First-principles data

HSE06+D3(BJ) run on TaBrCl [P3m1] (remark: doubtful: the cells may be in different spin or electronic states, so their differences needn't come from the stated change; without LO-TO splitting) finished: highest Γ-point phonon frequency = 296 1/cm
GGA-PBEsol run on MgZn₅Se₆ [P3m1] (remark: without LO-TO splitting) finished: highest Γ-point phonon frequency = 323 1/cm
GGA-PBEsol run on Hf₃Sb [Pm3̄m] (remark: without LO-TO splitting) finished: highest Γ-point phonon frequency = 160 1/cm
r²SCAN run on Sr₂BN₂F [Pnma] (remark: without LO-TO splitting) finished: highest Γ-point phonon frequency = 1786 1/cm
r²SCAN+U run on Fe₂O(PO₄) [C2/c] (remark: without LO-TO splitting) finished: highest Γ-point phonon frequency = 1081 1/cm
r²SCAN run on SrBeSbH [P3m1], uniaxial [0001] strain of +1.5% (remark: without LO-TO splitting) finished: highest Γ-point phonon frequency = 1491 1/cm
MACE-MPA-0 (machine-learned potential) run on LaZnPO [R3̄m], uniaxial ε_[112̄0] = -4.5%, ε_⊥ = 0 (remark: without LO-TO splitting) finished: highest Γ-point phonon frequency = 396 1/cm
r²SCAN+U run on Cu₃V₂O₈ [P2₁/c] (remark: without LO-TO splitting) finished: highest Γ-point phonon frequency = 913 1/cm
HSE run on Nb₄Pd [C2/m] (remark: without LO-TO splitting) finished: highest Γ-point phonon frequency = 233 1/cm
r²SCAN+D3(BJ) run on Sb₂S₂Se [R3̄m] (remark: without LO-TO splitting) finished: highest Γ-point phonon frequency = 281 1/cm
GGA-PBEsol run on AuMnS₂ [R3̄m], keeping the AuCoS₂ lattice (remark: without LO-TO splitting) finished: highest Γ-point phonon frequency = 494 1/cm
MACE-MPA-0 (machine-learned potential) run on Sr₂Ge₃O₈ [C2/m] (remark: without LO-TO splitting) finished: highest Γ-point phonon frequency = 644 1/cm
r²SCAN+rVV10 run on Ba2MgHfS5 [Cmc21] (remark: without LO-TO splitting) finished: highest Γ-point phonon frequency = 428 1/cm
r²SCAN run on Sc₅Ge₃ [P6₃/mcm] (remark: without LO-TO splitting) finished: highest Γ-point phonon frequency = 308 1/cm
EAM (force field) run on TiAg [Pmma] (remark: without LO-TO splitting) finished: highest Γ-point phonon frequency = 244 1/cm
r²SCAN+U run on Na₂Ni(SeO₄)₂·2H₂O [P1̄] (remark: without LO-TO splitting) finished: highest Γ-point phonon frequency = 3408 1/cm